Compound; Symmetry; Functional; Remark; Result
tetragonal CsAuI3 perovskite; -; rVV10; -; "unit cell volume 835.0 Å³; number of atoms in the cell 20"
WCdInF6; P312; WC; doubtful: the cells may be in different spin or electronic states, so their differences needn't come from the stated change; "unit cell volume (Z = 1) 186.9 Å³; volume per atom 20.77 Å³"
InGaS2; R3m, #160; PBE+D3(BJ); -; "volume of the unit cell (hexagonal axes) 284.3 Å³; number of formula units Z 3"
ScInN2; Pmmn, #59; r²SCAN+rVV10; -; "unit cell volume 96.05 Å³; number of formula units Z 2; volume per atom 12.01 Å³"
MgHg3S4; R3m, #160; HSE06; -; "unit cell volume (hexagonal axes) 604.7 Å³; number of formula units Z 3"
Rb2Ga2SeTe3; C2, #5; HSE06; -; "cell volume 586.5 Å³; number of formula units Z 2; volume per atom 36.66 Å³"
Ta8MnMo; P-1, #2; PBEsol; -; unit cell volume (10 atoms) 166.7 Å³
red lead; P21/c, #14; LDA; -; "unit cell volume 243.4 Å³; number of atoms in the cell 14"
Ti3NbMn4; Fmmm, #69; PET-OMat-S (machine-learned potential); -; "cell volume 868.4 Å³; number of atoms in the cell 64"
Ni3Ga2Sb; P6/mmm, #191; LDA; -; "unit cell volume 85.14 Å³; number of formula units Z 1"
AlPS3; C2/m; HSE06+D3(BJ); -; "unit cell volume (20 atoms) 420.5 Å³; volume per atom 21.03 Å³"
ScGaO3; R3c, #161; PET-MAD-S 1.6 (machine-learned potential); -; "volume of the conventional unit cell (hexagonal axes) 319.4 Å³; number of formula units Z 6"